{"compound": "rhombohedral BaSb2B2O7", "space_group": "R32", "system": "substitutional beryllium impurity at the boron site, at the defect's most favorable μ limit", "method": "r2SCAN with HSE06 band edges", "remark": "further charges may be stable", "E_form at the VBM (q = 0) [eV]": 2.03, "E_form at the VBM (q = -1) [eV]": 2.81}
{"compound": "orthorhombic LaTmO3", "space_group": "Pnma", "system": "substitutional zirconium impurity at the thulium site, at the defect's most favorable μ limit", "method": "r2SCAN with HSE06 band edges", "E_form at the VBM (q = +1) [eV]": -4.45, "E_form at the VBM (q = 0) [eV]": 0.81, "E_form at the VBM (q = -1) [eV]": 6.31, "E_form at the VBM (q = -2) [eV]": 11.82, "E_form at the VBM (q = -3) [eV]": 17.51}
{"compound": "tetragonal AgZn2AlSe4", "space_group": "I-42m", "system": "substitutional indium impurity at the zinc site, at the defect's most favorable μ limit", "method": "r2SCAN with HSE06 band edges", "remark": "further charges may be stable", "E_form at the VBM (q = +1) [eV]": -0.94, "E_form at the VBM (q = -1) [eV]": 3.56}
{"compound": "K2HfH6", "space_group": "P-62m", "system": "Ta on Hf's site, in equilibrium with the phases into which the crystal would decompose", "method": "r2SCAN with HSE06 band edges", "E_form at the VBM (q = +1) [eV]": -2.36, "E_form at the VBM (q = 0) [eV]": 1.61, "E_form at the VBM (q = -1) [eV]": 5.96}
{"compound": "chalcopyrite CuGaS2", "space_group": "I-42d", "system": "Ga vacancy, in the growth that favours it most", "method": "r2SCAN with HSE06 band edges", "remark": "further charges may be stable", "E_form at the VBM (q = +1) [eV]": 2.99, "E_form at the VBM (q = -3) [eV]": 4.79}
{"compound": "BaSi2O5", "space_group": "C2/c", "system": "interstitial O, in the growth that favours it most", "method": "r2SCAN with HSE06 band edges", "E_form at the VBM (q = +1) [eV]": 1.12, "E_form at the VBM (q = 0) [eV]": 2.51, "E_form at the VBM (q = -1) [eV]": 5.50, "E_form at the VBM (q = -2) [eV]": 8.77}
{"compound": "cubic Cs2GeCl6", "space_group": "Fm-3m", "system": "germanium self-interstitial, at the defect's most favorable μ limit", "method": "r2SCAN+rVV10 with HSE06 band edges", "remark": "further charges may be stable", "E_form at the VBM (q = +4) [eV]": -7.42, "E_form at the VBM (q = +3) [eV]": -5.40, "E_form at the VBM (q = +2) [eV]": -3.77, "E_form at the VBM (q = +1) [eV]": -0.65, "E_form at the VBM (q = 0) [eV]": 1.41}
{"compound": "cubic Mg3Al2Si3O12", "space_group": "Ia-3d", "system": "magnesium antisite on the aluminum site, at the defect's most favorable μ limit", "method": "r2SCAN with HSE06 band edges", "remark": "further charges may be stable", "E_form at the VBM (q = 0) [eV]": 2.06, "E_form at the VBM (q = -1) [eV]": 3.65}
{"compound": "monoclinic SrTiSiO5", "space_group": "C2/c", "system": "substitutional fluorine impurity at the oxygen site, site 4e, (x, y, z) = (0, 0.06, 0.25), μ limit with the lowest defect E_form", "method": "r2SCAN with HSE06 band edges", "remark": "further charges may be stable; Its formation energy is below zero at every Fermi level, so either the crystal takes up this defect in bulk, or a competing phase that would limit it isn't listed", "E_form at the VBM (q = +1) [eV]": -4.01, "E_form at the VBM (q = 0) [eV]": -0.31}